Calculated properties

crystal	symmetry	case	functional	remark	result	expt.
MgMnNi2C	P4/mmm	-	PBEsol+DMFT	not the ground state	linear specific heat coefficient γ 43.885 mJ/(mol K²)	-
CuIr6Fe	P4/mmm	[110] axis strained uniaxially by -1.2%	PBEsol+DMFT	-	linear specific heat coefficient γ 30.416 mJ/(mol K²)	-
stillwellite-type LaGeBO5	P31	-	r2SCAN, quasi-harmonic to first order, at constant pressure, with the electrons' part, if any	-	CP (r²SCAN, T = 300 K) 133.6 J/(mol K)	-
NiBBi	P-1	-	PET-MAD, harmonic, on a structure that the potential relaxed and DFT didn't	-	upper edge divided by lower edge of the lowest-frequency gap in the phonon spectrum computed with a machine-learning force field (1 without a gap) 1.14; MLIP zero-point energy E_ZPE 50.8 meV/atom; vibrational entropy at 298 K from a machine-learning potential 91.8 J/(mol K)	-
K2OHBr	P21/m	-	r²SCAN	-	entropy of lattice vibrations at 50 K 25.5 J/(mol K); entropy of lattice vibrations at 100 K 67.0 J/(mol K); entropy of lattice vibrations at 200 K 127.0 J/(mol K); entropy of lattice vibrations at 298 K 167.0 J/(mol K); entropy of lattice vibrations at 600 K 244.0 J/(mol K); entropy of lattice vibrations at 1000 K 302.5 J/(mol K)	-
AlCo5	P-62m	-	PBEsol+DMFT	-	linear specific heat coefficient γ 63.18 mJ/(mol K²)	-
Na4OI2	I4/mmm	-	r²SCAN	-	entropy of lattice vibrations at 50 K 40.6 J/(mol K); entropy of lattice vibrations at 100 K 105.0 J/(mol K); entropy of lattice vibrations at 200 K 200.2 J/(mol K); entropy of lattice vibrations at 298 K 263.9 J/(mol K); entropy of lattice vibrations at 600 K 382.2 J/(mol K); entropy of lattice vibrations at 1000 K 470.4 J/(mol K)	-
Sn3La5Cl	P63/mcm	-	r²SCAN	-	E_hull 0.0 meV/atom; cohesive energy of the solid 4.64 eV/atom; DOS(EF) 0.42 per eV per atom; unrenormalized Sommerfeld coefficient γ0 8.91 mJ/(mol K²); calculated density 6.40 g/cm³; E_form (SOC) -1.230 eV/atom	-
MgTi2Sn	P4/mmm	on the lattice of MgSc2Sn	PBEsol+DMFT	-	linear specific heat coefficient γ 28.440 mJ/(mol K²)	-
fcc Ti	-	-	PBEsol	-	orientation-averaged linear thermal expansion coefficient αL(300 K) 8.277 ppm/K; mean Gruneisen parameter ⟨γ⟩ (300 K) 1.142; CP(T = 300 K) 25.05 J/(mol K); entropy at 298.15 K 34.53 J/(mol K)	Ti (P63/mmc): Grüneisen parameter 1.2; Ti (phase not stated): heat capacity 25 J/(mol K) (293 K, listed as c_v); Ti (α, P63/mmc): standard entropy 7.24 cal/(mol K) (298 K); Ti (α, hcp, P63/mmc): linear thermal expansion coefficient 8.2 10⁻⁶/K (polycrystal, 293 to 573 K)
SnAs2O4	P21/c	-	r²SCAN	-	molar heat capacity at constant volume at 50 K 37.1 J/(mol K); molar heat capacity at constant volume at 100 K 72.8 J/(mol K); molar heat capacity at constant volume at 200 K 114.8 J/(mol K); molar heat capacity at constant volume at 298 K 137.9 J/(mol K); molar heat capacity at constant volume at 600 K 163.1 J/(mol K); molar heat capacity at constant volume at 1000 K 170.1 J/(mol K)	-
NbV3Ru4	P4/mmm	-	r²SCAN	-	cohesive energy of the solid 6.02 eV/atom; DOS(EF) 0.83 per eV per atom; unrenormalized Sommerfeld coefficient γ0 15.68 mJ/(mol K²); calculated density 9.62 g/cm³	-
Zn28In	I-43m	-	r²SCAN	-	E_hull 68 meV/atom; cohesive energy of the solid 1.44 eV/atom; DOS(EF) 0.26 per eV per atom; unrenormalized Sommerfeld coefficient γ0 18.0 mJ/(mol K²); calculated density 7.48 g/cm³	-
PtPdMg6	R-3m	-	r²SCAN	-	E_hull 72 meV/atom; cohesive energy of the solid 2.95 eV/atom; DOS(EF) 0.34 per eV per atom; unrenormalized Sommerfeld coefficient γ0 6.48 mJ/(mol K²); calculated density 5.26 g/cm³; E_form (SOC) -0.438 eV/atom	-
InIrTb	P-62m	-	r²SCAN	4f levels left out	E_hull 0.0 meV/atom; DOS(EF) 0.62 per eV per atom; unrenormalized Sommerfeld coefficient γ0 4.38 mJ/(mol K²); calculated density 12.13 g/cm³; E_form (SOC) -0.831 eV/atom	-
VMnCuO4	Cmcm	-	r2SCAN+U	-	molar heat capacity at constant volume at 50 K 30.1 J/(mol K); molar heat capacity at constant volume at 100 K 68.6 J/(mol K); molar heat capacity at constant volume at 200 K 114.1 J/(mol K); molar heat capacity at constant volume at 298 K 137.2 J/(mol K); molar heat capacity at constant volume at 600 K 162.4 J/(mol K); molar heat capacity at constant volume at 1000 K 170.1 J/(mol K)	-
GaZn4Au3Ba2	P-4m2	-	r²SCAN	-	E_hull 38 meV/atom; cohesive energy of the solid 2.80 eV/atom; DOS(EF) 0.47 per eV per atom; unrenormalized Sommerfeld coefficient γ0 11.0 mJ/(mol K²); calculated density 8.83 g/cm³; E_form (SOC) -0.502 eV/atom	-
BiZn3Ba3	P63/m	-	r²SCAN	-	E_hull 86 meV/atom; cohesive energy of the solid 2.32 eV/atom; DOS(EF) 0.44 per eV per atom; unrenormalized Sommerfeld coefficient γ0 7.28 mJ/(mol K²); calculated density 5.55 g/cm³; E_form (SOC) -0.491 eV/atom	-
SnZrNi2O6	R3	-	r2SCAN+U	-	molar heat capacity at constant volume at 50 K 20 J/(mol K); molar heat capacity at constant volume at 100 K 71 J/(mol K); molar heat capacity at constant volume at 200 K 152 J/(mol K); molar heat capacity at constant volume at 298 K 193 J/(mol K); molar heat capacity at constant volume at 600 K 232 J/(mol K); molar heat capacity at constant volume at 1000 K 243 J/(mol K)	-
Ni3Ba	R-3m	-	r²SCAN	-	E_hull 32 meV/atom; cohesive energy of the solid 3.98 eV/atom; DOS(EF) 0.64 per eV per atom; unrenormalized Sommerfeld coefficient γ0 6.04 mJ/(mol K²); calculated density 6.77 g/cm³	-
CdI2-type GeI2	P-3m1	-	r2SCAN+rVV10	-	molar heat capacity at constant volume at 50 K 48.6 J/(mol K); molar heat capacity at constant volume at 100 K 66.0 J/(mol K); molar heat capacity at constant volume at 200 K 72.3 J/(mol K); molar heat capacity at constant volume at 298 K 73.8 J/(mol K); molar heat capacity at constant volume at 600 K 74.4 J/(mol K); molar heat capacity at constant volume at 1000 K 74.7 J/(mol K)	-
Al4Mn5Ta	P4/mmm	-	r²SCAN	-	E_hull 44 meV/atom; cohesive energy of the solid 4.09 eV/atom; DOS(EF) 0.39 per eV per atom; unrenormalized Sommerfeld coefficient γ0 9.2 mJ/(mol K²); calculated density 6.47 g/cm³; E_form (SOC) -0.247 eV/atom	-
amorphous Si74Mg18B8 oxynitride with 15% N	-	-	r2SCAN+rVV10	a learned potential made the glass; the cells have voids	vibrational entropy at 300 K 1.62 k_B per atom; E_ZPE 103 meV/atom	-
Sc2MgO	P63/mmc	-	r2SCAN, harmonic, at constant volume	-	isochoric heat capacity at 298 K from r2SCAN harmonic lattice dynamics 87.6 J/(mol K)	-